Calculations on Sc$_4$TiRh$_5$ (P4/mmm, tetragonal) with DFT (r2SCAN) yield a real permittivity ε′ at 633 nm of -3.3 and an imaginary part of the relative permittivity at 633 nm of 12.

Calculations on Fe$_6$CoGe (R$\bar{3}$m, rhombohedral) with DFT (r2SCAN) yield a real permittivity ε′ at 633 nm of -3.1 and an imaginary part of the relative permittivity at 633 nm of 19.

Calculations on Co$_2$Ni$_4$Cu (R$\bar{3}$m, rhombohedral) with DFT (r2SCAN) yield a real permittivity ε′ at 633 nm of -13 and an imaginary part of the relative permittivity at 633 nm of 20.

With DFT (r2SCAN), we obtain for Ba$_2$In$_4$GaGe$_3$ (P$\bar{4}$m2, tetragonal) a real permittivity ε′ at 633 nm of 4.1 and an imaginary part of the relative permittivity at 633 nm of 23.

Calculations on Ca4Pt7Ge6 (Im-3m) with DFT (r2SCAN) yield a real permittivity ε′ at 633 nm of 0.89 and an imaginary part of the relative permittivity at 633 nm of 21.

Calculations on MoTe$_2$ (C2/m, monoclinic) with r2SCAN+rVV10 yield a real permittivity ε′ at 633 nm of 16 and an imaginary part of the relative permittivity at 633 nm of 9.6.

Calculations on PdAu$_2$ (C2/m, monoclinic) with DFT (r2SCAN) yield a real permittivity ε′ at 633 nm of -6.5 and an imaginary part of the relative permittivity at 633 nm of 16.

With DFT (r2SCAN), we obtain for Zr12AgIn3 (P4/mmm) a real permittivity ε′ at 633 nm of -6.1 and an imaginary part of the relative permittivity at 633 nm of 19.

With DFT (r2SCAN), we obtain for Au$_4$Zn$_3$Ga (I4/mmm, tetragonal) a real permittivity ε′ at 633 nm of -18 and an imaginary part of the relative permittivity at 633 nm of 19.

Calculations on BaSr$_4$Zn$_5$ (P4/mmm, tetragonal) with DFT (r2SCAN) yield a real permittivity ε′ at 633 nm of -7.2 and an imaginary part of the relative permittivity at 633 nm of 12.

Calculations on ZnIn (Pm-3m) with DFT (r2SCAN) yield a real permittivity ε′ at 633 nm of -46 and an imaginary part of the relative permittivity at 633 nm of 5.2.

With DFT (r2SCAN), we obtain for HfRhPdAl (F$\bar{4}$3m, cubic) a real permittivity ε′ at 633 nm of 1.1 and an imaginary part of the relative permittivity at 633 nm of 8.6.

Calculations on Ca$_{12}$Rh$_5$ (I4/m, tetragonal) with DFT (r2SCAN) yield a real permittivity ε′ at 633 nm of -3.3 and an imaginary part of the relative permittivity at 633 nm of 13.

Calculations on NiSi (C2/m, monoclinic) with DFT (r2SCAN) yield a real permittivity ε′ at 633 nm of 5.0 and an imaginary part of the relative permittivity at 633 nm of 17.

Calculations on Mg$_4$PdGa$_3$ (Pmm2, orthorhombic) with DFT (r2SCAN) yield a real permittivity ε′ at 633 nm of -17 and an imaginary part of the relative permittivity at 633 nm of 32.

With DFT (r2SCAN), we obtain for Na$_3$B$_{20}$ (Cmmm, orthorhombic) a real permittivity ε′ at 633 nm of 3.5 and an imaginary part of the relative permittivity at 633 nm of 0.60.

Calculations on Ti$_4$W$_2$Ge$_5$ (Ibam, orthorhombic) with DFT (r2SCAN) yield a real permittivity ε′ at 633 nm of 3.2 and an imaginary part of the relative permittivity at 633 nm of 20.

With DFT (r2SCAN), we obtain for Nb4V2Si5 (Ibam) a real permittivity ε′ at 633 nm of 4.0 and an imaginary part of the relative permittivity at 633 nm of 19.

Calculations on La$_2$PdPtAl$_2$ (Pmc2$_1$, orthorhombic) with DFT (r2SCAN) yield a real permittivity ε′ at 633 nm of -1.4 and an imaginary part of the relative permittivity at 633 nm of 17.

Calculations on Ti$_2$CuSi$_2$ (C2/m, monoclinic) with DFT (r2SCAN) yield a real permittivity ε′ at 633 nm of 3.4 and an imaginary part of the relative permittivity at 633 nm of 19.

Calculations on NaCl-type YbS with DFT (r2SCAN) yield a real permittivity ε′ at 633 nm of 1.9 and an imaginary part of the relative permittivity at 633 nm of 4.5.

With DFT (r2SCAN), we obtain for YMgCu2Ga2 (P-3m1) a real permittivity ε′ at 633 nm of -5.1 and an imaginary part of the relative permittivity at 633 nm of 9.5.

With DFT (r2SCAN), we obtain for Ba$_2$PdAuAl$_6$ (R$\bar{3}$m, rhombohedral) a real permittivity ε′ at 633 nm of 3.2 and an imaginary part of the relative permittivity at 633 nm of 25.

Calculations on La$_2$PdGa$_4$Al$_3$ (P$\bar{4}$m2, tetragonal) with DFT (r2SCAN) yield a real permittivity ε′ at 633 nm of -10 and an imaginary part of the relative permittivity at 633 nm of 32.